First-principles data

At the r²SCAN+rVV10 level, Cs3Sm2TbS6 in C2/m shows a Tb–S nearest-neighbor distance of 2.78 Å, a Sm–S nearest-neighbor distance of 2.82 Å and a Cs–S nearest-neighbor distance of 3.46 Å.
According to r²SCAN+rVV10, amorphous Sn59In41 oxide (remark: a learned potential made the glass) has a harmonic heat capacity at 500 K of 0.429 J/(g K) and a harmonic heat capacity at 600 K of 0.443 J/(g K).
At the r²SCAN+rVV10 level, the lithium silver tin chloride LiAgSnCl4 in #74 shows an electron density-of-states effective mass of 1.4 m₀, a conduction band effective density of states N_c at 300 K of 4.1e+19 per cm³, a CB1–CB2 separation of 0.04 eV, an effective mass of holes of 2.4 m₀, a valence-band density-of-states effective mass of 3.5 m₀ and a valence-band effective DOS at 300 K of 1.7e+20 per cm³.
According to r2SCAN meta-GGA, CsU2O4F5 in #63 has a per-atom electron population of the occupied O(2p) states of 4.3, a band center ε_2p − E_VBM of occupied O states of -1.84 eV, a per-atom electron population of the occupied F(2p) states of 5.5 and a band center ε_2p − E_VBM of occupied F states of -2.80 eV.
At the r2SCAN meta-GGA level, the (101) surface of Ba5Sr4 in I4/mmm (ending in BaSr2 over Ba2Sr) shows a work function of 2.5 eV.
According to r2SCAN meta-GGA, the iron palladium phosphide Fe3PdP8 in #10 has a mean atoms-in-molecules (AIM) basin volume for Fe of 9.7 Å^3, a mean atoms-in-molecules (AIM) basin volume for Pd of 14.2 Å^3 and a mean atoms-in-molecules (AIM) basin volume for P of 14.7 Å^3.
At the r2SCAN meta-GGA level, the potassium indium tungsten oxide K3InW2O9 in #164 shows an energy spacing of the two uppermost valence bands of 0.00 eV.
According to r2SCAN meta-GGA, La3AuGa2 in P4/mmm (remark: metallic, and in good metals electrons carry most of the heat) has a bulk-to-shear modulus ratio of 3.40, a speed of longitudinal sound waves of 3.24 km/s, a shear-wave speed c_s of 1.49 km/s, a mean acoustic wave velocity of 1.68 km/s, a Debye temperature of 167 K and a minimum phonon thermal conductivity of 0.39 W/m·K.
At the r2SCAN meta-GGA level, K2Cd2OSe2 in #12 ((010) biaxial strain, ε = -1.5%) (remark: without LO-TO splitting) shows a maximum zone-center phonon frequency (no LO-TO splitting) of 596 1/cm.
According to r2SCAN meta-GGA, LiCeIrH6 in F-43m has an absolute value of the spin moment μ_S at the Ce site (SOC included) of 1.07 μ_B.
According to HSE06 hybrid DFT, the rubidium cobalt rhodium selenide Rb3CoRh2Se6 in #12 has a calculated bandgap energy of 1.8 eV.
At the r²SCAN+U level, the nickel vanadium oxide NiV3O8 in #1 (600 K) shows a third-order anharmonic force in classically sampled thermal configurations as a percent of the harmonic force of 22, a four-phonon share of heat-carrying phonon scattering in per cent of 12 and a wave-like tunneling share of κ_L in percent of 32.
According to r²SCAN shifted to the HSE06 gap + SOC, the lithium lanthanum bismuth selenide Li2LaBiSe4 in #10 has a calculated absorption onset relative to the band gap of 0.56 eV, a direct absorption onset at α = 10 μm⁻¹ of 2.22 eV, a direct absorption coefficient at 589 nm of 1.8 per μm and a maximum theoretical PV efficiency for a 0.5-micrometer-thick absorber (direct absorption only) of 14.8 %.
According to r²SCAN with HSE06 band edges, lanthanum on the strontium site in Sr6ScAl(BO3)6 in #148 (optimal growth conditions for forming the defect) (remark: further charges may be stable) has a formation energy (E_F = E_g/2) of -0.37 eV.
At the r²SCAN+rVV10 level, Nd2(CN2)NCl in #65 shows a compression modulus of 88 GPa.
According to r²SCAN+rVV10, I4/mmm Ba4As2O(101) on R-3m Sr3P2O8(0001) has a work of interfacial separation of 0.89 J m⁻² and a minimum interfacial distance of 2.74 Å.
At the r²SCAN+rVV10 level, BeS(111)A covered by V3Sn(111), coincidence cell 4 (remark: this method failed a lab check: work of separation) shows a work of interfacial separation of 2.59 J m⁻².
At the r2SCAN meta-GGA level, intermetallic V6Cr5Ni in #71 shows a per-atom electron population of the occupied V(3d) states of 3.9, an occupied V 3d band center relative to the Fermi level of -1.71 eV, a per-atom electron population of the occupied Cr(3d) states of 5.2, an occupied Cr 3d band center relative to the Fermi level of -1.70 eV, a per-atom electron population of the occupied Ni(3d) states of 8.7 and an occupied Ni 3d band center relative to the Fermi level of -2.74 eV.
At the r2SCAN meta-GGA level, Zn2OS in #122 shows a ΔE_f of -1.2 eV per atom.
As measured, CuInS2 (chalcopyrite, I-42d) has a Debye temperature of 264 K. At the r2SCAN meta-GGA level, the copper indium sulfide CuInS2 in #160 shows a bulk-to-shear modulus ratio of 2.95, a speed of longitudinal sound waves of 4.55 km/s, a shear-wave speed c_s of 2.20 km/s, a mean acoustic wave velocity of 2.47 km/s, a Debye temperature of 265 K and a minimum phonon thermal conductivity of 0.65 W/m·K.
At the r²SCAN + SOC level, electrons in Nb2NiRuSn2 in I-42d (remark: The undoped crystal's own electrons and holes change the coefficient by 10 μV/K or more up to 10¹⁹ per cm³ at 600 K and up to 10²⁰ at 900 K, and the second set's often at heavier doping and lower temperature too. Those values hang on the gap, and on giving electrons and holes the same relaxation time. HSE06 gives these bands a gap of 0.58 eV) shows a Seebeck coefficient at 600 K and a carrier concentration of 1e+18 cm⁻³ of -108 uV/K, a Seebeck coefficient at 600 K and a carrier concentration of 1e+19 cm⁻³ of -378 uV/K, a Seebeck coefficient at 600 K and a carrier concentration of 1e+20 cm⁻³ of -230 uV/K and a Seebeck coefficient at 600 K and a carrier concentration of 1e+21 cm⁻³ of -86 uV/K.
At the HSEsol level, the tin zirconium bromide SnZrBr6 in #148 (remark: without LO-TO splitting) shows a maximum zone-center phonon frequency (no LO-TO splitting) of 204 1/cm.
At the r²SCAN+rVV10 level, ZnMnTeSe in #160 shows a m_n* parallel to the (001) plane of 2.6 m₀ and a conduction-band effective mass along c of 0.65 m₀.
According to r²SCAN+U+rVV10, the potassium iron palladium iodide KFe2PdI8 in #2 has a mean atoms-in-molecules (AIM) basin volume for K of 23.9 Å^3, a mean atoms-in-molecules (AIM) basin volume for Fe of 15.9 Å^3, a mean atoms-in-molecules (AIM) basin volume for Pd of 17.6 Å^3 and a mean atoms-in-molecules (AIM) basin volume for I of 45.5 Å^3.
At the r2SCAN meta-GGA level, SrCo2Ge2 in I4/mmm shows an average phonon frequency of the Sr atoms of 125 1/cm, an average phonon frequency of the Co atoms of 192 1/cm and an average phonon frequency of the Ge atoms of 172 1/cm.
At the r²SCAN on a learned potential's paths level, interstitial zinc diffusion in intermetallic SrRhZn3 in #129 (path: the easiest) shows a migration energy of 0.82 eV.
At the r²SCAN+rVV10 with HSE06 band edges level, Mg(0001) deposited on Ba3P14(011) (remark: this method failed a lab check: a barrier's change between two metals on one substrate) shows a barrier height Φ_Bn of 0.609 eV and a barrier height Φ_Bp of 1.83 eV.
According to r²SCAN+D3(BJ), a neutral tin-on-arsenic antisite in cadmium zinc tin arsenide CdZnSn2As4 in #82 (40-atom host supercell) (remark: doubtful) has a total magnetic moment per cell of 0.258 μ_B and a largest single-site spin moment (m_max) of 0.045 μ_B.
At the HSE06 hybrid DFT level, AgAlS2(103) deposited on CuAlSe2(103), coincidence cell 2 (remark: not checked against measurements) shows a hole barrier from AgAlS2 into CuAlSe2 of -1.07 eV and an electron barrier from CuAlSe2 into AgAlS2 of -0.19 eV.
According to r2SCAN meta-GGA, intermetallic SrAg2GaSn in #44 has a lowest zone-center optical phonon frequency (negative if imaginary) of 54.78 1/cm.
According to PET-OMat-S (machine-learned potential), intermetallic Pt3Ni2In in #123 has an elastic tensor component C44 of 77.53 GPa, a Poisson's ratio (Hill) of 0.401, a speed of sound (longitudinal, polycrystalline) of 3.946 km/s, a transverse elastic wave velocity in the polycrystal of 1.603 km/s and a Debye temperature (elastic) of 220.3 K.
According to r²SCAN with HSE06's shift, amorphous Se57As36In7 (remark: a learned potential made the glass) has an index of refraction at 1550 nm of 2.874.